Calculated properties

Crystal, Space group, System, Method, Longitudinal speed of sound in a polycrystal [km/s], Transverse speed of sound in a polycrystal [km/s], Elastic Debye temperature [K]
TaRu₃ intermetallic, "Pm3̄m, #221", with the lattice vectors of VRu₃, PET-OMat-S (machine-learned potential), 6.231, 3.193, 444.9
ordered Ba₂BO₃Br₀.₅Cl₀.₅, "P3m1, #156", -, GGA-PBEsol, 4.114, 2.154, 264.9
Hf3Ag2AuZn6, Immm, -, HSE, 3.827, 1.840, 241.2
TaMoIr₂Co₄ intermetallic, "Amm2, #38", -, GGA-PBEsol, 5.890, 3.261, 465.8
Ga5N2P2As, C2221, -, PET-OMat-S+D3(BJ) (machine-learned potential), 5.861, 3.297, 427.2
cobalt copper selenide Co₄CuSe₈, "F4̄3m, #216", -, MACE-MPA-0 (machine-learned potential), 3.948, 2.029, 250.9